{"formula": "cubic elpasolite Cs2KMnF6", "xc": "LDA", "remark": "in the listed cell's axes, as a mean over any domains of the calculated I4/mmm structure", "elastic constant C11 [GPa]": 93.7, "elastic constant C12 [GPa]": 26.8, "elastic constant C13 [GPa]": 26.8, "elastic constant C33 [GPa]": 93.7, "elastic constant C44 [GPa]": 16.0, "elastic constant C66 [GPa]": 16.0}